Computed values

Q: What does r2SCAN give for Sc2InN2 in Pmmn?
A: The ρ is 5.38 g/cm^3, the energy relative to the most stable decomposition products is 16 meV/atom, the cohesive energy per atom is 5.73 eV per atom and the density of states at the Fermi level is 0.11 per eV per atom.

Q: What does r2SCAN give for V4P3N in P63/mmc?
A: The ρ is 5.37 g/cm^3, the energy relative to the most stable decomposition products is 75 meV/atom, the cohesive energy per atom is 5.16 eV per atom and the density of states at the Fermi level is 0.45 per eV per atom.

Task: estimate the r2SCAN result for Ga2Ge in P4/mmm.
Answer: ρ 6.14 g/cm^3, energy relative to the most stable decomposition products 206 meV/atom, cohesive energy per atom 2.98 eV per atom and density of states at the Fermi level 0.41 per eV per atom

Q: What does r2SCAN give for ThZrO4 in P2/c?
A: The ρ is 7.87 g/cm^3, the energy relative to the most stable decomposition products is 40 meV/atom and the cohesive energy per atom is 7.76 eV per atom.

Task: estimate the r2SCAN+rVV10 result for a-S19Sb49Te32 (remark: a learned potential made the glass).
Answer: mass density 5.48 g/cm^3

Task: estimate the r2SCAN+rVV10 result for VP in I41md.
Answer: ρ 5.20 g/cm^3, cohesive energy per atom 5.15 eV per atom and density of states at the Fermi level 0.126 per eV per atom
When VP (NiAs type, P63/mmc) is measured, the density is 4.7 g/cm³ (298 K).

Task: estimate the r2SCAN+U result for DyVO3 in Pnma.
Answer: ρ 7.72 g/cm^3 and energy relative to the most stable decomposition products -59 meV/atom

Q: What does r2SCAN give for Ca3MgO in Pm-3m?
A: The ρ is 2.19 g/cm^3, the energy relative to the most stable decomposition products is 84 meV/atom, the cohesive energy per atom is 3.40 eV per atom and the density of states at the Fermi level is 0.52 per eV per atom.

Q: What does r2SCAN give for Pr2AlTe in Cmcm?
A: The ρ is 5.85 g/cm^3, the energy relative to the most stable decomposition products is 12 meV/atom and the density of states at the Fermi level is 0.56 per eV per atom.

Q: What does r2SCAN give for Ba2MgSeO6 in Fm-3m?
A: The ρ is 6.22 g/cm^3, the energy relative to the most stable decomposition products is 36 meV/atom and the cohesive energy per atom is 4.77 eV per atom.

Q: What does r2SCAN+rVV10 give for Hf2Bi in I4/mmm?
A: The ρ is 13.66 g/cm^3, the energy relative to the most stable decomposition products is 77 meV/atom, the cohesive energy per atom is 5.47 eV per atom and the density of states at the Fermi level is 0.74 per eV per atom.

Q: What does r2SCAN+rVV10 give for ZnAl4As4Se in R3m?
A: The ρ is 4.04 g/cm^3, the energy relative to the most stable decomposition products is 3 meV/atom and the cohesive energy per atom is 3.81 eV per atom.

Q: What does r2SCAN give for NaInP2Se6 in P-31c?
A: The ρ is 4.20 g/cm^3, the energy relative to the most stable decomposition products is -25 meV/atom and the cohesive energy per atom is 3.07 eV per atom.

Q: What does r2SCAN give for HfMoFe5Al3 in C2/m?
A: The ρ is 7.84 g/cm^3, the energy relative to the most stable decomposition products is 116 meV/atom, the cohesive energy per atom is 4.77 eV per atom and the density of states at the Fermi level is 0.63 per eV per atom.

Q: What does r2SCAN give for CaCo2O4 in Cmcm?
A: The ρ is 5.58 g/cm^3, the energy relative to the most stable decomposition products is 152 meV/atom and the cohesive energy per atom is 5.04 eV per atom.

Task: estimate the r2SCAN+rVV10 result for a-Al2O3-ZrO2-SiO2 (43.2 mol% ZrO2 and 12.9 mol% SiO2, balance Al2O3) (remark: a learned potential made the glass).
Answer: mass density 3.881 g/cm^3, Young's modulus E 140.754 GPa, average cation coordination number 5.005, mean bond length ⟨d⟩ 1.913 Å and formation energy -3.323 eV per atom

Task: estimate the r2SCAN+rVV10 result for a-ZrO2-HfO2-Nb2O5-SrO (29.4 mol% HfO2, 16.9 mol% SrO and 13 mol% Nb2O5, balance ZrO2) (remark: a learned potential made the glass).
Answer: mass density 6.09 g/cm^3

Task: estimate the r2SCAN result for Mo24W76 amorphous alloy (remark: a learned potential made the glass; some cells are partly ordered).
Answer: mass density 16.5 g/cm^3

Task: estimate the r2SCAN result for Mn7Fe in Fm-3m.
Answer: ρ 6.79 g/cm^3

Task: estimate the r2SCAN result for Ba4GaFeSe2 in Pm.
Answer: ρ 4.638 g/cm^3, mean distance to the closest neighbouring atom 3.081 Å, mean bond length at the Ga site for 2-fold coordination 2.492 Å and mean bond length at the Fe site for 2-fold coordination 2.492 Å

Q: What does r2SCAN give for Sc12Ni6Sb in Im-3?
A: The ρ is 4.59 g/cm^3.

Task: estimate the r2SCAN+rVV10 result for BaPbV2O7 in P21/c.
Answer: ρ 5.44 g/cm^3, energy relative to the most stable decomposition products -4 meV/atom and cohesive energy per atom 5.86 eV per atom

Task: estimate the a learned potential result for a-SiO2-Al2O3-TiO2 (24.2 mol% Al2O3 and 6.2 mol% TiO2, balance SiO2).
Answer: mass density 2.434 g/cm^3, atomic density (N) 71.474 atoms/nm³ and average cation coordination number 4.113

Q: What does r2SCAN give for InVO4 in I41/a?
A: The ρ is 5.81 g/cm^3, the energy relative to the most stable decomposition products is 48 meV/atom and the cohesive energy per atom is 5.29 eV per atom.
In experiments on InVO4 (phase not stated), the density is 4.61 g/cm³ (crystalline phase).

Task: estimate the r2SCAN result for Ta3Pt4C in P21/m.
Answer: ρ 18.79 g/cm^3, energy relative to the most stable decomposition products 49 meV/atom, cohesive energy per atom 7.51 eV per atom and density of states at the Fermi level 0.41 per eV per atom

Task: estimate the r2SCAN+U+rVV10 result for CoHfSnO6 in P-31c.
Answer: ρ 7.66 g/cm^3 and energy relative to the most stable decomposition products 147 meV/atom

Q: What does r2SCAN give for Sc3Ti4WN8 in R-3m?
A: The ρ is 6.39 g/cm^3, the cohesive energy per atom is 6.62 eV per atom and the density of states at the Fermi level is 0.39 per eV per atom.

Q: What does r2SCAN give for Ba4PbP in P4/mmm?
A: The ρ is 4.990 g/cm^3, the mean distance to the closest neighbouring atom is 3.432 Å, the a-axis length is 5.696 Å, the c is 8.076 Å and the mean bond length at the Pb site for 8-fold coordination is 3.586 Å.

Task: estimate the r2SCAN result for CuTi32N28 in R32.
Answer: ρ 5.34 g/cm^3, cohesive energy per atom 6.51 eV per atom and density of states at the Fermi level 0.422 per eV per atom

Q: What does PBEsol give for MgBeGe2As4 in I-4?
A: The ρ is 4.507 g/cm^3, the mean distance to the closest neighbouring atom is 2.355 Å, the a-axis length is 5.616 Å, the c is 11.17 Å and the mean bond length at the As site for 4-fold coordination is 2.431 Å.

Q: What does r2SCAN+rVV10 give for LiSn2Te3 in R-3m?
A: The ρ is 5.85 g/cm^3, the energy relative to the most stable decomposition products is 47 meV/atom, the cohesive energy per atom is 3.12 eV per atom and the density of states at the Fermi level is 0.46 per eV per atom.

Task: estimate the r2SCAN+rVV10 result for Mo2O3 in P4/mbm.
Answer: ρ 6.01 g/cm^3, energy relative to the most stable decomposition products 153 meV/atom, cohesive energy per atom 5.90 eV per atom and density of states at the Fermi level 0.16 per eV per atom